First-principles data

crystal & symmetry & functional & largest ratio of the squared effective piezoelectric coefficient e31,f to the absolute permittivity [GPa] & hydrostatic piezoelectric charge coefficient [pC/N] & maximum shear piezoelectric coefficient [pC/N] & maximum thickness-shear electromechanical coupling coefficient k² [%] \\
\hline
KSr₂IO₆ & R3̄, No. 148 & a symmetry test for piezoelectricity & 0.0 & 0.0 & 0.0 & 0.0 \\
NaSnCl3 & Pnma & a symmetry test for piezoelectricity & 0.0 & 0.0 & 0.0 & 0.0 \\
ordered Na₀.₅Li₁.₅ZnCl₄ & R3̄m, No. 166 & a symmetry test for piezoelectricity & 0.0 & 0.0 & 0.0 & 0.0 \\
Cs₃Pb₂F₇ & C2/c, No. 15 & a symmetry test for piezoelectricity & 0.0 & 0.0 & 0.0 & 0.0 \\
ordered Cs₀.₅Li₀.₅Cl & P4/nmm, No. 129 & a symmetry test for piezoelectricity & 0.0 & 0.0 & 0.0 & 0.0 \\